Computed values

r²SCAN shifted to the HSE06 gap gives MgZnW2N4 in P-3m1 a calculated absorption onset relative to the band gap of 1.40 eV, a direct absorption edge (α = 10 μm⁻¹) of 2.88 eV, an α at 589 nm (direct transitions only) of 0.00 per μm and an ideal PCE at 0.5 μm absorber thickness (direct transitions only) of 3.7 %. r²SCAN shifted to the HSE06 gap predicts that AgMgPdF6 in C2/c has a calculated absorption onset relative to the band gap of 0.03 eV, a direct absorption edge (α = 10 μm⁻¹) of 1.93 eV, an α at 589 nm (direct transitions only) of 22 per μm and an ideal PCE at 0.5 μm absorber thickness (direct transitions only) of 27.3 %. r²SCAN shifted to the HSE06 gap gives Rb2CaPu3O12 in C2, monoclinic a calculated absorption onset relative to the band gap of 0.01 eV, a direct absorption edge (α = 10 μm⁻¹) of 2.70 eV, an α at 589 nm (direct transitions only) of 0.00 per μm and an ideal PCE at 0.5 μm absorber thickness (direct transitions only) of 9.2 %. r²SCAN+U+rVV10 shifted to the HSE06 gap gives RbTiVBr6 in C2/c a calculated absorption onset relative to the band gap of 0.01 eV, a direct absorption edge (α = 10 μm⁻¹) of 4.09 eV, an α at 589 nm (direct transitions only) of 0.00 per μm and an ideal PCE at 0.5 μm absorber thickness (direct transitions only) of 10.1 %. r²SCAN+U shifted to the HSE06 gap gives Na4LiNi5O10 in C2/m, monoclinic a calculated absorption onset relative to the band gap of 0.36 eV, a direct absorption edge (α = 10 μm⁻¹) of 2.68 eV, an α at 589 nm (direct transitions only) of 0.00 per μm and an ideal PCE at 0.5 μm absorber thickness (direct transitions only) of 12.2 %. r²SCAN+rVV10 shifted to the HSE06 gap gives Bi4GeTe6S in P-3m1, trigonal a calculated absorption onset relative to the band gap of 0.22 eV, a direct absorption edge (α = 10 μm⁻¹) of 1.41 eV, an α at 589 nm (direct transitions only) of 70 per μm and an ideal PCE at 0.5 μm absorber thickness (direct transitions only) of 22.0 %. r²SCAN+U shifted to the HSE06 gap predicts that CeHf2MoO8 in Cmmm, orthorhombic has a calculated absorption onset relative to the band gap of 0.26 eV, a direct absorption edge (α = 10 μm⁻¹) of 2.08 eV and an ideal PCE at 0.5 μm absorber thickness (direct transitions only) of 17.8 %. r²SCAN+rVV10 shifted to the HSE06 gap predicts that Sr4GeBr4 in C2/m, monoclinic has a calculated absorption onset relative to the band gap of 0.05 eV, a direct absorption edge (α = 10 μm⁻¹) of 2.05 eV, an α at 589 nm (direct transitions only) of 13 per μm and an ideal PCE at 0.5 μm absorber thickness (direct transitions only) of 28.1 %. r²SCAN shifted to the HSE06 gap predicts that Pm2TbYN4 in P2/m (remark: 4f levels left out) has a calculated absorption onset relative to the band gap of 0.19 eV, a direct absorption edge (α = 10 μm⁻¹) of 1.07 eV, an α at 589 nm (direct transitions only) of 22 per μm and an ideal PCE at 0.5 μm absorber thickness (direct transitions only) of 21.9 %. r²SCAN+rVV10 shifted to the HSE06 gap predicts that KLi3Th2Se6 in C2/m, monoclinic has a calculated absorption onset relative to the band gap of 0.49 eV, a direct absorption edge (α = 10 μm⁻¹) of 3.51 eV, an α at 589 nm (direct transitions only) of 0.00 per μm and an ideal PCE at 0.5 μm absorber thickness (direct transitions only) of 5.5 %. r²SCAN+U shifted to the HSE06 gap gives NaV2O5 in Pmn21, orthorhombic a calculated absorption onset relative to the band gap of 0.10 eV, a direct absorption edge (α = 10 μm⁻¹) of 2.21 eV and an α at 589 nm (direct transitions only) of 0.00 per μm. r²SCAN shifted to the HSE06 gap gives Li3BaFeN3 in R-3, rhombohedral a calculated absorption onset relative to the band gap of 0.02 eV, a direct absorption edge (α = 10 μm⁻¹) of 2.83 eV, an α at 589 nm (direct transitions only) of 0.00 per μm and an ideal PCE at 0.5 μm absorber thickness (direct transitions only) of 12.8 %. r²SCAN+rVV10 shifted to the HSE06 gap predicts that Cs2KGaAs2 in Ibam, orthorhombic has a calculated absorption onset relative to the band gap of 0.28 eV, a direct absorption edge (α = 10 μm⁻¹) of 2.29 eV, an α at 589 nm (direct transitions only) of 7.4 per μm and an ideal PCE at 0.5 μm absorber thickness (direct transitions only) of 23.1 %. r²SCAN+U shifted to the HSE06 gap gives KMn2O4 in P-1, triclinic a calculated absorption onset relative to the band gap of 0.58 eV, a direct absorption edge (α = 10 μm⁻¹) of 3.97 eV, an α at 589 nm (direct transitions only) of 0.00 per μm and an ideal PCE at 0.5 μm absorber thickness (direct transitions only) of 7.3 %. r²SCAN+U+rVV10 shifted to the HSE06 gap predicts that BiMnBr5 in C2/c, monoclinic has a calculated absorption onset relative to the band gap of 0.00 eV, a direct absorption edge (α = 10 μm⁻¹) of 2.79 eV, an α at 589 nm (direct transitions only) of 0.00 per μm and an ideal PCE at 0.5 μm absorber thickness (direct transitions only) of 9.9 %. r²SCAN+rVV10 shifted to the HSE06 gap gives Ag2AmBr8 in C2/m, monoclinic a calculated absorption onset relative to the band gap of 0.15 eV, a direct absorption edge (α = 10 μm⁻¹) of 1.08 eV, an α at 589 nm (direct transitions only) of 8.2 per μm and an ideal PCE at 0.5 μm absorber thickness (direct transitions only) of 25.3 %. r²SCAN+U shifted to the HSE06 gap gives Sc2V3O8 in P-1, triclinic a calculated absorption onset relative to the band gap of 0.04 eV, a direct absorption edge (α = 10 μm⁻¹) of 2.07 eV and an ideal PCE at 0.5 μm absorber thickness (direct transitions only) of 21.7 %. r²SCAN+rVV10 shifted to the HSE06 gap gives K2Bi8Se13 in C2/m, monoclinic a calculated absorption onset relative to the band gap of 0.36 eV, a direct absorption edge (α = 10 μm⁻¹) of 2.15 eV, an α at 589 nm (direct transitions only) of 8.6 per μm and an ideal PCE at 0.5 μm absorber thickness (direct transitions only) of 23.0 %. r²SCAN+rVV10 shifted to the HSE06 gap predicts that Rb4KNaBi2 in P-6m2, hexagonal has a calculated absorption onset relative to the band gap of 0.31 eV, a direct absorption edge (α = 10 μm⁻¹) of 1.69 eV, an α at 589 nm (direct transitions only) of 35 per μm and an ideal PCE at 0.5 μm absorber thickness (direct transitions only) of 4.7 %. r²SCAN+U shifted to the HSE06 gap predicts that PbMn2SnO6 in R3, rhombohedral has a calculated absorption onset relative to the band gap of 0.15 eV, a direct absorption edge (α = 10 μm⁻¹) of 1.91 eV, an α at 589 nm (direct transitions only) of 20 per μm and an ideal PCE at 0.5 μm absorber thickness (direct transitions only) of 25.3 %. r²SCAN+rVV10 shifted to the HSE06 gap gives AgUBr6 in P-31m, trigonal a calculated absorption onset relative to the band gap of 0.02 eV, a direct absorption edge (α = 10 μm⁻¹) of 2.54 eV, an α at 589 nm (direct transitions only) of 0.00 per μm and an ideal PCE at 0.5 μm absorber thickness (direct transitions only) of 17.1 %. r²SCAN+rVV10 shifted to the HSE06 gap predicts that Ba3SiO in Imma, orthorhombic has a calculated absorption onset relative to the band gap of 0.10 eV, a direct absorption edge (α = 10 μm⁻¹) of 1.10 eV, an α at 589 nm (direct transitions only) of 46 per μm and an ideal PCE at 0.5 μm absorber thickness (direct transitions only) of 6.4 %. r²SCAN shifted to the HSE06 gap predicts that CuScTeO6 in P42nm, tetragonal has a calculated absorption onset relative to the band gap of 0.26 eV, a direct absorption edge (α = 10 μm⁻¹) of 2.43 eV, an α at 589 nm (direct transitions only) of 0.20 per μm and an ideal PCE at 0.5 μm absorber thickness (direct transitions only) of 16.5 %. r²SCAN+rVV10 shifted to the HSE06 gap predicts that Tl2HgSnS4 in I-42m, tetragonal has a calculated absorption onset relative to the band gap of 0.86 eV, a direct absorption edge (α = 10 μm⁻¹) of 2.73 eV, an α at 589 nm (direct transitions only) of 0.11 per μm and an ideal PCE at 0.5 μm absorber thickness (direct transitions only) of 9.8 %. r²SCAN shifted to the HSE06 gap predicts that Ag3SeF in R3 has a calculated absorption onset relative to the band gap of 0.37 eV, a direct absorption edge (α = 10 μm⁻¹) of 1.99 eV, an α at 589 nm (direct transitions only) of 11 per μm and an ideal PCE at 0.5 μm absorber thickness (direct transitions only) of 21.8 %. r²SCAN+rVV10 shifted to the HSE06 gap predicts that Rb2AgHCl6 in P21/c, monoclinic has a calculated absorption onset relative to the band gap of 0.01 eV, a direct absorption edge (α = 10 μm⁻¹) of 2.10 eV, an α at 589 nm (direct transitions only) of 10 per μm and an ideal PCE at 0.5 μm absorber thickness (direct transitions only) of 22.7 %. r²SCAN+rVV10 shifted to the HSE06 gap gives Sc2Te3 in Fdd2 a calculated absorption onset relative to the band gap of 0.02 eV, a direct absorption edge (α = 10 μm⁻¹) of 1.28 eV, an α at 589 nm (direct transitions only) of 20 per μm and an ideal PCE at 0.5 μm absorber thickness (direct transitions only) of 30.3 %. r²SCAN+rVV10 shifted to the HSE06 gap gives RbLiZrTe3 in P21/m, monoclinic a calculated absorption onset relative to the band gap of 0.18 eV, a direct absorption edge (α = 10 μm⁻¹) of 1.34 eV, an α at 589 nm (direct transitions only) of 13 per μm and an ideal PCE at 0.5 μm absorber thickness (direct transitions only) of 26.6 %. r²SCAN shifted to the HSE06 gap + SOC predicts that Sb2Te2Se in R3m, rhombohedral has a calculated absorption onset relative to the band gap of 0.13 eV, a direct absorption edge (α = 10 μm⁻¹) of 0.96 eV, an α at 589 nm (direct transitions only) of 100 per μm and an ideal PCE at 0.5 μm absorber thickness (direct transitions only) of 4.9 %. r²SCAN shifted to the HSE06 gap gives Na2YTiS4 in P2/m, monoclinic a calculated absorption onset relative to the band gap of 0.35 eV, a direct absorption edge (α = 10 μm⁻¹) of 2.06 eV, an α at 589 nm (direct transitions only) of 14 per μm and an ideal PCE at 0.5 μm absorber thickness (direct transitions only) of 14.9 %. r²SCAN+U shifted to the HSE06 gap predicts that KFePaO5 in C2/c, monoclinic has a calculated absorption onset relative to the band gap of 0.10 eV, a direct absorption edge (α = 10 μm⁻¹) of 1.94 eV, an α at 589 nm (direct transitions only) of 16 per μm and an ideal PCE at 0.5 μm absorber thickness (direct transitions only) of 25.9 %. r²SCAN+rVV10 shifted to the HSE06 gap gives InGeTe3 in P-31m a calculated absorption onset relative to the band gap of 0.51 eV, a direct absorption edge (α = 10 μm⁻¹) of 1.84 eV, an α at 589 nm (direct transitions only) of 22 per μm and an ideal PCE at 0.5 μm absorber thickness (direct transitions only) of 19.6 %.